DFT results

Formula & Space group & Functional & Remark & Result \\
\hline
In2CS & I-42d & MS2 & - & unit cell volume 330.0 Å³; number of formula units Z 4 \\
triclinic CuAgBiO4 & P-1, no. 2 & DFT (r2SCAN) & doubtful & unit-cell volume (Z = 2) 174.3 Å³ \\
tetragonal GeC3 & P-4m2, no. 115 & DFT (r2SCAN) & - & volume of the conventional unit cell (4 atoms) 34.48 Å³ \\
orthorhombic PdCd2Zn & Pmm2, no. 25 & PET-MAD-S 1.6 (machine-learned potential) & - & volume of the unit cell (Z = 1) 69.06 Å³ \\
tetragonal lithium gallate & P41212, no. 92 & hybrid DFT (HSE06) & - & volume of the conventional unit cell (Z = 4) 179.2 Å³ \\
cubic Ba2TiSnO6 & Fm-3m, no. 225 & DFT (PBEsol) & - & unit-cell volume 530.4 Å³; number of atoms in the cell 40; volume per atom 13.26 Å³ \\
NaCl-type yttrium phosphide & - & DFT (PBE) & - & unit-cell volume (8 atoms) 182.2 Å³ \\
dyscrasite (Ag3Sb) & Pmm2, no. 25 & DFT (PBE) & - & unit cell volume 80.64 Å³; number of atoms in the cell 4 \\
cubic Hf3Sn & Pm-3n, no. 223 & HSEsol & - & volume of the unit cell 169.5 Å³; number of formula units Z 2; volume per atom 21.19 Å³ \\
tetragonal PdNi3Al4 & P4/mmm, no. 123 & optB88-vdW & - & conventional cell volume (8 atoms) 103.2 Å³; volume per atom 12.91 Å³ \\
InAl2NAs2 & P3m1 & DFT (r2SCAN) & - & cell volume 240.3 Å³; number of atoms in the cell 12 \\
monoclinic Y6AuS5 & C2/m, no. 12 & DFT (r2SCAN) & - & cell volume V 528.2 Å³; number of atoms in the cell 24 \\
rhombohedral Sc3Fe2Co7 & R-3m, no. 166 & DFT (r2SCAN) & - & unit-cell volume (hexagonal axes, 36 atoms) 486.4 Å³ \\
tetragonal Cu15Al4 & P4/mmm, no. 123 & DFT-LDA & - & conventional cell volume (19 atoms) 223.4 Å³ \\
TaHfInC & P-3m1 & rev-vdW-DF2 & - & cell volume (Z = 2) 131.6 Å³ \\
tetragonal La2Mn3ZnGe4 & P-4m2, no. 115 & DFT (PBEsol) & - & unit-cell volume 180.0 Å³; number of atoms in the cell 10 \\